First-principles data

C8H16LiNO (P-1) | HSE06 | computed minimum direct band gap 3.93 eV | bandgap calculated with spin–orbit coupling (SOC) 3.89 eV
Mo2UNa2O10 (P212121) | HSE06 | computed minimum direct band gap 4.27 eV | bandgap calculated with spin–orbit coupling (SOC) 4.04 eV | computed minimum direct band gap with spin-orbit coupling 4.08 eV
C7H6ClFO3S (P21/c) | r2SCAN+rVV10 | computed minimum direct band gap 4.36 eV
alpha-CsSb (P212121) | HSE06 | computed minimum direct band gap 1.11 eV | ρ 4.34 g/cm3 | energy relative to competing phases -49 meV/atom [lab value: band gap = 0.8 eV, density = 4.58 g/cm³ (X-ray)]
SnCd5Li6Sb4 (I-4) | HSE06 | computed minimum direct band gap 0.93 eV
V2NiCuO7 (P21/c) | HSE06 | computed minimum direct band gap 3.23 eV
Mn2BaPN (Cmcm) | HSE06 | computed minimum direct band gap 1.18 eV
CdPt4S5 (I-4m2) | HSE06 | computed minimum direct band gap 1.96 eV | bandgap calculated with spin–orbit coupling (SOC) 1.68 eV
PuTlRbSe3 (P21/m) | HSE06 | computed minimum direct band gap 0.91 eV
celestine (SrSO4) | HSE06+D3 | computed minimum direct band gap 8.36 eV
NiMgBaH4 (P213) | HSE06 | computed minimum direct band gap 2.64 eV | bandgap calculated with spin–orbit coupling (SOC) 2.44 eV
PtBa3Se2 (Immm) | HSE06 | computed minimum direct band gap 2.67 eV | bandgap calculated with spin–orbit coupling (SOC) 2.48 eV | computed minimum direct band gap with spin-orbit coupling 2.51 eV
PuPbAgO5 (C2/c) | r2SCAN+U | computed minimum direct band gap 1.10 eV | bandgap calculated with spin–orbit coupling (SOC) 0.69 eV
Al3BO6 (Pnma) | HSE06 | computed minimum direct band gap 7.78 eV | ρ 3.79 g/cm3 | energy relative to competing phases 28 meV/atom
C26H16N8O4 (P-1) | HSE06 | computed minimum direct band gap 2.29 eV | bandgap calculated with spin–orbit coupling (SOC) 2.15 eV
C16H13NO4 (P-1) | r2SCAN+rVV10 | computed minimum direct band gap 2.01 eV
Cs5P5Se12 (P-4) | revPBE+D3 | computed minimum direct band gap 1.56 eV [lab value: optical gap = 2.17 eV (approximate absorption edge)]
Rb2(N3)Br (P4/mbm) | HSE06 | computed minimum direct band gap 5.23 eV | bandgap calculated with spin–orbit coupling (SOC) 5.23 eV
LaBaAs2Se6 (P21/c) | HSE06 | computed minimum direct band gap 2.07 eV | bandgap calculated with spin–orbit coupling (SOC) 1.73 eV
SiAs2 (C2/m) | HSE06 | computed minimum direct band gap 1.37 eV | bandgap calculated with spin–orbit coupling (SOC) 0.88 eV
Sn3In2S7 (P21/m) | HSE06 | computed minimum direct band gap 1.02 eV | bandgap calculated with spin–orbit coupling (SOC) 1.02 eV | computed minimum direct band gap with spin-orbit coupling 1.02 eV
LiCrCO7S (P21) | HSE06 | computed minimum direct band gap 4.83 eV
saltonseaite (K3NaMnCl6) (R-3c) | HSE06 | computed minimum direct band gap 5.67 eV
SrP6N12H4 (Fmm2) | HSE06 | computed minimum direct band gap 6.23 eV | bandgap calculated with spin–orbit coupling (SOC) 6.02 eV
SnUK2Se4 (P2/m) | HSE06 | computed minimum direct band gap 1.72 eV
CuIn3Se5 (P1) | HSE06 | computed minimum direct band gap 1.19 eV | bandgap calculated with spin–orbit coupling (SOC) 1.12 eV [lab value: CuIn3Se5 (phase not stated): band gap = 1.21 eV (298 K)]
Cd4HgSe5 (R3m) | HSE06+D3 | computed minimum direct band gap 1.02 eV | bandgap calculated with spin–orbit coupling (SOC) 0.90 eV | ρ 6.24 g/cm3 | energy relative to competing phases 1 meV/atom
InZnAsTe (R3m) | HSE06 | computed minimum direct band gap 0.94 eV
BiLuPo3 (R3m) | HSE06+D3 | computed minimum direct band gap 0.55 eV | ρ 10.00 g/cm3 | energy relative to competing phases 16 meV/atom
BiAgSBr2 (Cmcm) | r2SCAN+rVV10 | computed minimum direct band gap 0.77 eV | bandgap calculated with spin–orbit coupling (SOC) 0.45 eV
HfPdBi2O6 (P1) | r2SCAN+rVV10 | computed minimum direct band gap 1.67 eV
VNp3Rb3S8 (R-3m) | HSE06 | computed minimum direct band gap 1.23 eV